r2SCAN+rVV10 run on Cs2Ag2CdCl6 (R-3m) finished: m_e* = 0.31 mₑ